crystal, space group, functional, remark, result
triclinic (VO)3(AsO4)2·2H2O, P-1, r2SCAN+U, -, C24 -19.7 GPa; C25 -2.6 GPa; C26 -5.8 GPa; C34 -21.0 GPa; C35 -9.0 GPa; C36 8.0 GPa
monoclinic lanthanum nickel platinum nitride La2NiPtN, P2_1/m, DFT-r2SCAN, -, C11 126 GPa; C12 84.9 GPa; C13 89.4 GPa; C22 140 GPa; C23 78.8 GPa; C33 126 GPa
K3VO(CO3)(O2)2, Cm, DFT-r2SCAN, -, C11 42.2 GPa; C12 18.4 GPa; C13 22.8 GPa; C22 58.2 GPa; C23 26.3 GPa; C33 57.2 GPa
tetragonal yttrium cobalt rhodium germanide YCoRhGe2, I-4m2, DFT-r2SCAN, -, C11 196 GPa; C12 71.1 GPa; C13 102 GPa; C33 210 GPa; C44 69.1 GPa; C66 49.4 GPa
tetragonal intermetallic Ta4NbW5, P4/mmm, DFT-r2SCAN, -, C11 373 GPa; C12 198 GPa; C13 193 GPa; C33 367 GPa; C44 62.2 GPa; C66 62.4 GPa
trigonal yttrium scandium sulfide YSc2S3, P-3m1, DFT-r2SCAN, -, C11 173 GPa; C12 55.0 GPa; C13 82.2 GPa; C33 148 GPa; C44 83.7 GPa; C14 34.0 GPa
monoclinic C9H10BF3N3P, P2_1, r2SCAN+rVV10, -, C44 8.5 GPa; C55 4.3 GPa; C66 4.7 GPa; C15 0.3 GPa; C25 2.0 GPa; C35 2.3 GPa
triclinic rhenium telluride ReTe2, P-1, r2SCAN+rVV10, -, C45 0.1 GPa; C46 0.0 GPa; C56 1.7 GPa
trigonal BaRhSbO6, P312, r2SCAN and HSE06, -, C11 197 GPa; C12 105 GPa; C13 53.1 GPa; C33 104 GPa; C44 32.5 GPa; C15 15.6 GPa
rhombohedral intermetallic Y3Rh4Zn, R-3m, DFT-r2SCAN, -, C11 181 GPa; C12 103 GPa; C13 92.4 GPa; C33 187 GPa; C44 35.5 GPa; C14 1.9 GPa
monoclinic barium copper tin sulfide BaCu2SnS4, C2, DFT-r2SCAN, -, C44 18.4 GPa; C55 12.4 GPa; C66 26.5 GPa; C15 -1.7 GPa; C25 -4.4 GPa; C35 -0.1 GPa
ZrP2S6, Fdd2, r2SCAN+rVV10, elastically unstable, C44 4.0 GPa; C55 -0.7 GPa; C66 9.3 GPa
C6H4HgN4S2, C2/c, r2SCAN+rVV10, -, C44 12.7 GPa; C55 5.9 GPa; C66 4.5 GPa; C15 -2.3 GPa; C25 -2.6 GPa; C35 -1.0 GPa
orthorhombic intermetallic Cu3Al, Immm, DFT-r2SCAN, -, C11 162 GPa; C12 150 GPa; C13 143 GPa; C22 166 GPa; C23 135 GPa; C33 178 GPa
orthorhombic intermetallic Cu6InAl6, Immm, DFT-r2SCAN, -, C44 25.2 GPa; C55 44.3 GPa; C66 35.1 GPa
tetragonal intermetallic Ca2NiPt3Al4, P-4m2, DFT-r2SCAN, -, C11 135 GPa; C12 76.4 GPa; C13 106 GPa; C33 145 GPa; C44 34.7 GPa; C66 13.4 GPa
RhPtBi2, P-3m1, DFT-r2SCAN, -, C11 159 GPa; C12 103 GPa; C13 88.2 GPa; C33 210 GPa; C44 39.7 GPa; C14 1.1 GPa
In4Se, I4/m, r2SCAN+rVV10, elastically unstable, C11 44.9 GPa; C12 51.0 GPa; C13 28.7 GPa; C33 56.4 GPa; C44 14.4 GPa; C66 18.1 GPa
trigonal indium telluride In2Te, P-3m1, r2SCAN+rVV10, -, C11 54.0 GPa; C12 6.0 GPa; C13 30.6 GPa; C33 51.0 GPa; C44 28.8 GPa; C14 -15.2 GPa
monoclinic intermetallic La3AgGa3, C2/m, DFT-r2SCAN, -, C44 37.4 GPa; C55 17.2 GPa; C66 23.0 GPa; C15 -0.5 GPa; C25 -2.5 GPa; C35 4.3 GPa
tetragonal lanthanum nickel carbide La2Ni5C3, P4/mbm, DFT-r2SCAN, -, C11 283 GPa; C12 142 GPa; C13 83.0 GPa; C33 208 GPa; C44 32.7 GPa; C66 67.9 GPa
monoclinic barium tantalum sulfide BaTa2S6, C2/m, r2SCAN+rVV10, -, C46 2.6 GPa
monoclinic intermetallic In4Sn, C2/m, DFT-r2SCAN, elastically unstable, C11 54.8 GPa; C12 39.6 GPa; C13 30.8 GPa; C22 49.8 GPa; C23 41.5 GPa; C33 52.8 GPa
SrPd2In, Pmmn, DFT-r2SCAN, -, C11 126 GPa; C12 34.3 GPa; C13 30.5 GPa; C22 74.7 GPa; C23 35.2 GPa; C33 72.2 GPa